DFT results

C5Ti4 (I4/m, no. 87) by PBEsol -> cell volume (18 atoms) 195.8 Å³, volume per atom 10.88 Å³
S2V (P6_3mc, no. 186) by r2SCAN+rVV10 -> cell volume (Z = 2) 107.1 Å³, volume per atom 17.85 Å³